First-principles data

With r²SCAN, we obtain for LaMg₂Cu₂ (space group C2/m) an elastic modulus c46 of -7.2 GPa.
With r²SCAN+rVV10, we obtain for C13H9AgN4O3 (space group Cc) an elastic modulus c46 of 5.6 GPa.
Calculations on La₃Rh₂CuIn₃ (space group P6̄2m) with r²SCAN yield an elastic modulus c11 of 108 GPa, an elastic modulus c12 of 54.1 GPa, an elastic modulus c13 of 76.8 GPa, an elastic modulus c33 of 115 GPa and an elastic modulus c44 of 41.1 GPa.
Calculations on AgBSe₂ (space group C2/c) with r²SCAN yield an elastic modulus c44 of 17.5 GPa, an elastic modulus c55 of 46.9 GPa, an elastic modulus c66 of 15.5 GPa, an elastic modulus c15 of -8.1 GPa, an elastic modulus c25 of 4.7 GPa and an elastic modulus c35 of -25.7 GPa.
With r²SCAN+rVV10, we obtain for Sn₂Te₃ (space group P1̄) an elastic modulus c11 of 28.5 GPa, an elastic modulus c12 of 4.4 GPa, an elastic modulus c13 of 11.0 GPa, an elastic modulus c22 of 34.1 GPa, an elastic modulus c23 of 10.3 GPa and an elastic modulus c33 of 51.3 GPa.
Calculations on MgMnSc₂O₆ (space group R3̄) with r²SCAN+U yield an elastic modulus c15 of -10.2 GPa.
With r²SCAN, we obtain for NbIr (space group P2₁/m) an elastic modulus c46 of -34.8 GPa.
Calculations on Pt₅Au₃ (space group Cmmm) with r²SCAN yield an elastic modulus c11 of 259 GPa, an elastic modulus c12 of 193 GPa, an elastic modulus c13 of 201 GPa, an elastic modulus c22 of 256 GPa, an elastic modulus c23 of 214 GPa and an elastic modulus c33 of 256 GPa.
With r²SCAN, we obtain for Zn₂RhF₈ (space group C2/m) an elastic modulus c46 of -4.7 GPa.
With r²SCAN+U, we obtain for LaFeO₃ (space group Imma) an elastic modulus c44 of 87.7 GPa, an elastic modulus c55 of 77.3 GPa and an elastic modulus c66 of 48.8 GPa.
Calculations on alpha-BaAlF₅ with r²SCAN yield an elastic modulus c11 of 50.9 GPa, an elastic modulus c12 of 39.7 GPa, an elastic modulus c13 of 13.9 GPa, an elastic modulus c22 of 85.7 GPa, an elastic modulus c23 of 39.6 GPa and an elastic modulus c33 of 133 GPa.
Calculations on C₉H₁₂BIO₅ (space group P1̄) with r²SCAN+rVV10 yield an elastic modulus c44 of 8.3 GPa, an elastic modulus c55 of 8.7 GPa, an elastic modulus c66 of 8.8 GPa, an elastic modulus c14 of 0.7 GPa, an elastic modulus c15 of 0.7 GPa and an elastic modulus c16 of -3.5 GPa.
Calculations on Zr₃Fe₂Si₃ (space group Cmcm) with r²SCAN yield an elastic modulus c11 of 251 GPa, an elastic modulus c12 of 133 GPa, an elastic modulus c13 of 74.3 GPa, an elastic modulus c22 of 228 GPa, an elastic modulus c23 of 64.2 GPa and an elastic modulus c33 of 301 GPa.
With r²SCAN, we obtain for Nb₅B₂P (space group I4/mcm) an elastic modulus c11 of 478 GPa, an elastic modulus c12 of 116 GPa, an elastic modulus c13 of 135 GPa, an elastic modulus c33 of 428 GPa, an elastic modulus c44 of 179 GPa and an elastic modulus c66 of 149 GPa.
Calculations on Zr3Te4 (space group C2/m) with r²SCAN+rVV10 yield an elastic modulus c11 of 121 GPa, an elastic modulus c12 of 35.9 GPa, an elastic modulus c13 of 35.2 GPa, an elastic modulus c22 of 104 GPa, an elastic modulus c23 of 46.3 GPa and an elastic modulus c33 of 132 GPa.
With r²SCAN, we obtain for Sc₆Se₂S₃ (space group C2/m) an elastic modulus c44 of 59.4 GPa, an elastic modulus c55 of 62.3 GPa, an elastic modulus c66 of 42.5 GPa, an elastic modulus c15 of -21.5 GPa, an elastic modulus c25 of 20.5 GPa and an elastic modulus c35 of -2.2 GPa.
With r²SCAN+rVV10, we obtain for TaNiTe₅ (space group Cmcm) an elastic modulus c44 of 4.2 GPa, an elastic modulus c55 of 40.6 GPa and an elastic modulus c66 of 11.6 GPa.
Calculations on TaWTeSe₃ (space group Pm) with r²SCAN+rVV10 yield an elastic modulus c11 of 172 GPa, an elastic modulus c12 of 37.6 GPa, an elastic modulus c13 of 10.5 GPa, an elastic modulus c22 of 173 GPa, an elastic modulus c23 of 9.6 GPa and an elastic modulus c33 of 44.8 GPa.
With r²SCAN, we obtain for AgAu5Ga2 (space group Immm) an elastic modulus c11 of 113 GPa, an elastic modulus c12 of 110 GPa, an elastic modulus c13 of 91.1 GPa, an elastic modulus c22 of 171 GPa, an elastic modulus c23 of 135 GPa and an elastic modulus c33 of 156 GPa.
With r²SCAN, we obtain for Pb3TiO5 (space group P21) an elastic modulus c44 of 21.5 GPa, an elastic modulus c55 of 26.2 GPa, an elastic modulus c66 of 29.7 GPa, an elastic modulus c15 of 6.5 GPa, an elastic modulus c25 of 1.2 GPa and an elastic modulus c35 of 3.0 GPa.
With r²SCAN, we obtain for CoGa (space group C2/m) an elastic modulus c46 of -8.0 GPa.
Calculations on Zr₄Co₃Ni (space group Pmm2) with r²SCAN yield an elastic modulus c11 of 170 GPa, an elastic modulus c12 of 89.7 GPa, an elastic modulus c13 of 108 GPa, an elastic modulus c22 of 184 GPa, an elastic modulus c23 of 128 GPa and an elastic modulus c33 of 200 GPa.
With r²SCAN, we obtain for V₂MnPd₉ (space group P4/mmm) an elastic modulus c11 of 228 GPa, an elastic modulus c12 of 154 GPa, an elastic modulus c13 of 145 GPa, an elastic modulus c33 of 223 GPa, an elastic modulus c44 of 98.7 GPa and an elastic modulus c66 of 108 GPa.
With r²SCAN, we obtain for Zn₂SnSiAs₄ (space group I4̄) an elastic modulus c11 of 106 GPa, an elastic modulus c12 of 49.1 GPa, an elastic modulus c13 of 50.9 GPa, an elastic modulus c33 of 105 GPa, an elastic modulus c44 of 53.4 GPa and an elastic modulus c66 of 52.0 GPa.